Computed values

RbNaTe (P4/nmm) was studied in r2SCAN meta-GGA, where its magnetic moment equals 0.00 μB/formula unit.

CdMnSe2 (R3m) was studied in DFT (PBEsol) (remark: not the ground state), where its magnetic moment equals 5.0 μB/formula unit.

La$_{2}$NiSiO$_{6}$ (P4/mmm) was studied in r2SCAN meta-GGA (remark: not the ground state), where its magnetic moment equals 1.72 μB/formula unit.

monoclinic wolframite-type CuWO4 (P2/c) was studied in r2SCAN+U, where its magnetic moment equals 0.00 μB/formula unit.

CaY3 (Pm-3m) was studied in r2SCAN+rVV10 (remark: the magnetic order is undecided), where its magnetic moment equals 0.00 μB/formula unit.

Within r2SCAN meta-GGA, MoIr3 (P63/mmc) is found to have a magnetic moment of 0.00 μB/formula unit.

Ag$_{3}$InGa$_{2}$Se$_{6}$ (I$\bar{4}$) was studied in r2SCAN+rVV10, where its magnetic moment equals 0.00 μB/formula unit.

Within MS-PBEl, Fe5Al3 (Cmmm) is found to have a magnetic moment of 1.08 μB/formula unit.

TiPt$_{3}$S$_{6}$Te$_{2}$ (P3m1) was studied in rVV10, where its magnetic moment equals 0.38 μB/formula unit.

AcFeTeO6 (P-31c) was studied in r2SCAN+U, where its magnetic moment equals 0.00 μB/formula unit.

MnCoIr$_{6}$ (P4/mmm) was studied in r2SCAN meta-GGA, where its magnetic moment equals 0.59 μB/formula unit.

Ru$_{3}$Ir$_{2}$Co (P$\bar{3}$m1) was studied in r2SCAN meta-GGA (remark: another spin order may be lower), where its magnetic moment equals 2.44 μB/formula unit.

BaCdO$_{2}$ (P6$_{3}$/mmc) was studied in r2SCAN meta-GGA, where its magnetic moment equals 0.00 μB/formula unit.

Mo$_{2}$SiO$_{8}$ (C2) was studied in vdW-DF3-opt2, where its magnetic moment equals 0.00 μB/formula unit.

Na$_{6}$Ti$_{14}$N$_{21}$ (P$\bar{3}$) was studied in r2SCAN meta-GGA, where its magnetic moment equals 0.00 μB/formula unit.

BaMgO$_{2}$ (P3$_{1}$21) was studied in r2SCAN meta-GGA, where its magnetic moment equals 0.00 μB/formula unit.